strontium indium selenide (SrIn$_2$Se$_4$) in R$\bar{3}$m; HSE06+D3; unit cell volume (hexagonal axes) 617.4 Å³; number of atoms in the cell 21
calcium tetrafluoroberyllate in I4$_1$/amd; r2SCAN+rVV10; unit cell volume (Z = 4) 284.2 Å³; volume per atom 11.84 Å³
TiRuNi3Si3 in Amm2; DFT (r2SCAN); unit cell volume 191.1 Å³; number of formula units Z 2
indium aluminum antimonide (In$_3$AlSb$_4$) in Cm; PET-OMat-S+D3(BJ) (machine-learned potential); unit cell volume 535.7 Å³; number of formula units Z 2; volume per atom 33.48 Å³
Al$_3$AsSb$_2$ in P3m1; DFT-LDA; unit cell volume (Z = 1) 158.0 Å³; volume per atom 26.33 Å³
Ti3GeO8 in Pmmm; optPBE-vdW; unit cell volume (12 atoms) 126.1 Å³
Sn in Pm-3m; PBE+D3(BJ); unit cell volume 28.17 Å³; number of atoms in the cell 1
Ag$_2$ZnSnTe$_2$S$_2$ in Fmm2; r2SCAN+rVV10; unit cell volume (32 atoms) 857.0 Å³; volume per atom 26.78 Å³
tungstic oxide in R3c; r2SCAN+rVV10; unit cell volume (hexagonal axes, 24 atoms) 309.1 Å³; volume per atom 12.88 Å³
nickel titanium oxide in C2/m; DFT (r2SCAN); unit cell volume (Z = 4) 222.6 Å³
titanium(II) oxide in Pm$\bar{3}$m; r2SCAN+rVV10; unit cell volume (6 atoms) 66.70 Å³; volume per atom 11.12 Å³
silver magnesium aluminum selenide (AgMg$_2$AlSe$_4$) in I$\bar{4}$2m; DFT-LDA; unit cell volume (Z = 2) 388.8 Å³; volume per atom 24.30 Å³